Computed values

1. Ga$_{2}$AsP(100) [zincblende (110)]/Ge(110): r²SCAN+rVV10 (remark: not checked against measurements) valence band offset ΔE$_{v}$ (positive if lower in Ge) -0.71 eV, conduction band offset ΔE$_{c}$ (positive if lower in Ge) 0.32 eV
2. La$_{2}$SiO$_{5}$(010)/monoclinic HfO$_{2}$(11$\bar{1}$): r²SCAN+rVV10 with HSE06 band edges valence band offset ΔE$_{v}$ (positive if lower in HfO$_{2}$) -0.16 eV, conduction band offset ΔE$_{c}$ (positive if lower in HfO$_{2}$) 0.41 eV
3. CdSiAs$_{2}$(110)/ZnSnP$_{2}$(110): hybrid DFT (HSE06) (remark: not checked against measurements) valence band offset ΔE$_{v}$ (positive if lower in ZnSnP$_{2}$) 0.16 eV, conduction band offset ΔE$_{c}$ (positive if lower in ZnSnP$_{2}$) -0.10 eV
4. AgInS$_{2}$(101)/WSe$_{2}$(0001): r²SCAN+rVV10 with HSE06 band edges valence band offset ΔE$_{v}$ (positive if lower in WSe$_{2}$) -0.859 eV, conduction band offset ΔE$_{c}$ (positive if lower in WSe$_{2}$) -0.821 eV
5. BeTe(110)/AlInAs$_{2}$(100) [zincblende (110)], fit 3: r²SCAN+rVV10 with HSE06 band edges (remark: this method missed its lab check) valence band offset ΔE$_{v}$ (positive if lower in AlInAs$_{2}$) -0.34 eV, conduction band offset ΔE$_{c}$ (positive if lower in AlInAs$_{2}$) 0.64 eV
6. BeO(10$\bar{1}$0)/BaS(100), fit 2: r²SCAN+rVV10 with HSE06 band edges valence band offset ΔE$_{v}$ (positive if lower in BaS) -2.34 eV, conduction band offset ΔE$_{c}$ (positive if lower in BaS) 4.19 eV
7. CuAlS$_{2}$(101)/LaTaO$_{4}$(100): r²SCAN+rVV10 with HSE06 band edges valence band offset ΔE$_{v}$ (positive if lower in LaTaO$_{4}$) 1.47 eV, conduction band offset ΔE$_{c}$ (positive if lower in LaTaO$_{4}$) -0.40 eV
8. Ba$_{2}$CaWO$_{6}$(112)/AlSb(110): r²SCAN+rVV10 with HSE06 band edges valence band offset ΔE$_{v}$ (positive if lower in AlSb) -3.13 eV, conduction band offset ΔE$_{c}$ (positive if lower in AlSb) -0.44 eV
9. K$_{2}$Se(111)/RhF$_{3}$(01$\bar{1}$2): r²SCAN+rVV10 with HSE06 band edges valence band offset ΔE$_{v}$ (positive if lower in RhF$_{3}$) 0.87 eV, conduction band offset ΔE$_{c}$ (positive if lower in RhF$_{3}$) 0.63 eV
10. BaHCl(001)/Li$_{2}$AgSb(100): r²SCAN+rVV10 with HSE06 band edges valence band offset ΔE$_{v}$ (positive if lower in Li$_{2}$AgSb) -4.31 eV, conduction band offset ΔE$_{c}$ (positive if lower in Li$_{2}$AgSb) -0.542 eV
11. R-3m Sr3V2O8(0001) on Immm RbO(011): r²SCAN+rVV10 with HSE06 band edges valence band offset ΔE$_{v}$ (positive if lower in RbO) -2.30 eV, conduction band offset ΔE$_{c}$ (positive if lower in RbO) -0.568 eV
12. P-31m CaSb2O6(10-11) on P-3m1 SnSe2(0001): r²SCAN+rVV10 with HSE06 band edges valence band offset ΔE$_{v}$ (positive if lower in SnSe$_{2}$) -1.92 eV, conduction band offset ΔE$_{c}$ (positive if lower in SnSe$_{2}$) 1.61 eV